Calculated properties

| crystal | space group | system | functional | remark | result |
|---|---|---|---|---|---|
| AgSO3F | P21 | interstitial F | r2SCAN with HSE06 band edges | further charges may be stable | zero-phonon energy for electron capture at a centre of charge 0 2.25 eV; Franck–Condon shift for electron capture at charge 0 1.33 eV; average phonon energy for electron capture in charge state 0 57 meV; classical ΔEb for nonradiative electron capture at charge 0 0.16 eV; PL peak position for radiative electron capture by the 0 charge state 0.92 eV; photoluminescence linewidth at 300 K for recombination of a conduction-band electron with the defect in charge state 0 0.72 eV |
| 2L-CdCl(OH) | - | - | r2SCAN+rVV10 | this method failed a lab check: normal stiffness | interlayer normal stiffness 47.8 GPa/nm |
| Mg-Rh-Au compound Mg3RhAu | Cmcm | - | r²SCAN | - | σ_abs/V for a small spherical nanoparticle in water at λ = 400–700 nm 20 μm²/μm³; σ_abs/V for a small spherical nanoparticle in water at λ = 700–1350 nm 4.8 μm²/μm³ |
| Sn2SSe3 | P3m1 | neutral S monovacancy (site 1 of 2), 36-atom supercell, elemental reference states | r2SCAN+D3(BJ) | - | formation energy 1.6 eV |
| niobium iridium selenide Nb3Ir2Se10 | P-1 | - | r2SCAN+rVV10 | - | minimum Nb–Se interatomic distance 2.48 angstrom; minimum Ir–Se interatomic distance 2.50 angstrom |
| titanium tin platinum sulfide TiSnPtS6 | R3 | -1.2% equibiaxial strain in (0001) | rVV10 | - | strain energy 2.541 meV per atom; average in-plane normal stress (+ tensile, − compressive) -1.602 GPa |
| C11H13ON4Cl | P1 | - | r2SCAN+rVV10 | - | minimum H–O interatomic distance 1.00 angstrom; minimum H–N interatomic distance 1.02 angstrom; minimum C–H interatomic distance 1.08 angstrom; dNN(N–N) 1.31 angstrom; minimum C–N interatomic distance 1.36 angstrom; dNN(C–C) 1.37 angstrom |
| Rb2TeBr2Cl2I2 | C2/m | uniaxial strain ε = -4.5% along [010] | MN12-SX | doubtful | average electron effective mass 0.49 mₑ |
| indium titanium oxide In2Ti2O7 | Fd-3m | (100) facet | r²SCAN | perhaps lowered by a distortion | γ_surf 1.1 J/m2 |
| BaNa2Mg | Fm-3m | - | HSE | - | wavenumber of the lowest-lying optical phonon at the Brillouin zone centre (negative if imaginary) 88.24 cm⁻¹ |
| BiCrO4F | C2/m | - | r²SCAN | - | average phonon frequency of the Bi atoms 94 cm⁻¹; average phonon frequency of the Cr atoms 449 cm⁻¹; average phonon frequency of the O atoms 405 cm⁻¹; average phonon frequency of the F atoms 249 cm⁻¹ |
| TiNb6Ga | Amm2 | - | PET-OMat-S (machine-learned potential) | - | wavenumber of the lowest-lying optical phonon at the Brillouin zone centre (negative if imaginary) 100.3 cm⁻¹ |